Crystal; Space group; Method; Average volume per atom [Å^3/atom]
TaRhCoCu; F-43m; GGA-PBEsol; 13.1